- KSn<sub>2</sub>VCl<sub>8</sub> in P-1: r²SCAN+U+rVV10 electron density of states mass 6.6 m_e, effective density of conduction states at 300 K 4.3e+20 per cm³, distance to the next conduction band of its spin 1.22 eV, distance to the conduction bottom of the other spin 1.22 eV, hole mass 3.2 m_e, hole density of states mass 2.8 m_e